| Crystal | Space group | System | Theory | Remark | Result |
|---|---|---|---|---|---|
| Nb₃Se₄ | P6₃/m | temp. 600 K | r2SCAN | - | median free path (heat carriers) 18 nm; median speed (heat carriers) 2.2 km/s; median lifetime (heat carriers) 7.6 ps |
| Au₂PdAl | Cmcm | - | r2SCAN | - | quadrupole coupling size (Al) 5.65 MHz; highest NQR line (Al) 1.69 MHz |
| ordered Hf₀.₅Zr₀.₅GeO₄ | I4̄m2 | temp. 600 K | r2SCAN | - | lattice thermal conductivity within one 100 nm grain (a) 4.4 W/(m K); lattice thermal conductivity within one 100 nm grain (b) 4.4 W/(m K); lattice thermal conductivity within one 100 nm grain (c) 4.9 W/(m K) |
| TaCoNiSi₃ | R3m | Co-site Au, 1 of 4 replaced | PBEsol | doubtful: the average over energy may be far from the value at the Fermi level itself, and can even change the other way | density of states within about 0.4 eV of the Fermi level 0.356 states/eV per atom |
| InGaSbP | P4/nmm | on the lattice of InGaSbAs | r2SCAN | - | lowest optical phonon at the zone centre (negative if imaginary) 35.32 cm⁻¹ |
| RaGdB₁₂ | P4/mmm | - | r2SCAN | - | resistivity times mean free path along worst axis 63.0 ×10⁻¹⁶ Ω m² |
| FeGaF₅ | C2/m | - | HSE06 | - | calculated least direct gap 3.78 eV |
| C10H10Br2N2Pd | C2/m | -3% biaxial strain in the (100) plane, other dimensions held | r²SCAN+rVV10 | - | energy relative to the unstrained cell 2.976 meV/atom; mean in-plane stress, positive in tension -1.518 GPa |